Computed values

Sn2S3Te (P3m1)
functional: rVV10
unit cell volume: 156.0 Å³
number of formula units Z: 1
volume per atom: 25.99 Å³

TaVIr2 (I4mm)
functional: SevenNet-l3i5 (machine-learned potential)
unit cell volume: 482.0 Å³
number of formula units Z: 8
volume per atom: 15.06 Å³

Cd5S4Se (R3m)
functional: MACE-MPA-0 (machine-learned potential)
unit cell volume (hexagonal axes): 811.6 Å³
number of formula units Z: 3

Na2MgPuS4 (P2/m)
functional: r2SCAN
conventional cell volume: 172.2 Å³
number of formula units Z: 1

V6PtNi (Pm-3)
functional: r2SCAN+SOC
volume of the unit cell: 104.8 Å³
number of atoms in the cell: 8
volume per atom: 13.09 Å³

Cr2CoGa (Fm-3m)
functional: RPBE
volume of the conventional unit cell: 210.6 Å³
number of formula units Z: 4

Ti2CCd MAX phase
functional: r2SCAN
conventional cell volume: 119.7 Å³
number of atoms in the cell: 8

HfTiCN (R3m)
functional: r2SCAN
cell volume (hexagonal axes): 131.6 Å³
number of atoms in the cell: 12
volume per atom: 10.97 Å³

Rh4AsTe3 (Pmm2)
functional: r2SCAN
unit cell volume (Z = 1): 152.2 Å³

CVMo (P2/m)
functional: HSE06
volume of the conventional unit cell (Z = 2): 68.39 Å³

Ca2Ag2ZnNi7 (Pm)
functional: PBEsol
cell volume V (12 atoms): 165.8 Å³

Sr3CuO5 (P2/m)
functional: r2SCAN+U
unit cell volume: 515.2 Å³
number of formula units Z: 4
volume per atom: 14.31 Å³

NbGeAs (P4/nmm)
functional: r2SCAN
conventional cell volume: 102.2 Å³
number of formula units Z: 2
volume per atom: 17.04 Å³

ZrTiNbN3 (Imm2)
functional: r2SCAN
conventional cell volume (Z = 2): 129.8 Å³
volume per atom: 10.82 Å³

InGaTe2 (P-6m2)
functional: LDA
conventional cell volume (8 atoms): 248.0 Å³

scandium chromite (ScCrO3) (R-3)
functional: r2SCAN+U
unit cell volume (hexagonal axes, 30 atoms): 321.0 Å³

LaBiTe (P4/nmm)
functional: PET-OMat-S (machine-learned potential)
volume of the conventional unit cell (6 atoms): 198.5 Å³

PdPt2Pb2 (R-3m)
functional: HSE06
cell volume (hexagonal axes, 15 atoms): 316.3 Å³

Ca2Pt3Ag (R-3m)
functional: mBEEF
volume of the unit cell (hexagonal axes): 342.1 Å³
number of formula units Z: 3

NaCl-type zinc telluride
functional: PBEsol
cell volume V: 181.5 Å³
number of formula units Z: 4
volume per atom: 22.68 Å³

In2SnS (I-42d)
functional: HSE06
unit cell volume: 495.6 Å³
number of formula units Z: 4

C11b niobium disilicide
functional: PBEsol
unit cell volume: 86.86 Å³
number of atoms in the cell: 6

ZnMgSeTe (P3m1)
functional: r2SCAN
cell volume: 111.1 Å³
number of formula units Z: 1

CsNiAs (P-1)
functional: PET-OMat-S (machine-learned potential)
unit-cell volume (6 atoms): 185.7 Å³

MgHgTe2 (I-42d)
functional: r2SCAN+rVV10
cell volume: 544.3 Å³
number of formula units Z: 4

HfNbC (R3m)
functional: LDA
unit cell volume (hexagonal axes, Z = 3): 130.6 Å³

K3SbSe3S (R3c)
functional: r2SCAN+rVV10
unit-cell volume (hexagonal axes, Z = 6): 1475 Å³
volume per atom: 30.73 Å³

WSnS3Se (P3m1)
functional: PBE+D3(BJ)
volume of the conventional unit cell: 120.9 Å³
number of atoms in the cell: 6

BiCd2SbO6 (R3)
functional: r2SCAN
cell volume V (hexagonal axes, Z = 3): 414.3 Å³

tungsten diselenide (WSe2) (R-3m)
functional: rev-vdW-DF2
cell volume V (hexagonal axes): 181.2 Å³
number of atoms in the cell: 9

MgPd2Sn (Fm-3m)
functional: r2SCAN-L
cell volume (16 atoms): 271.4 Å³

ordered In0.5Ga0.5N (R3m)
functional: PET-OMat-S (machine-learned potential)
cell volume V (hexagonal axes): 333.8 Å³
number of atoms in the cell: 24